First-principles data

r²SCAN gives Ta12MoO33 (space group C2) a ΔHf of -3.0 eV atom⁻¹.

r2SCAN+rVV10 gives C16H10O2S (space group P-1) a ΔHf of -0.1 eV atom⁻¹.

SCAN gives tetragonal GaInAu₂Te₄ (space group I-42m, tetragonal) a ΔHf of -0.3 eV atom⁻¹.

r2SCANh gives tetragonal IrEuGe₃ (space group I4mm, tetragonal) a ΔHf of -0.6 eV atom⁻¹.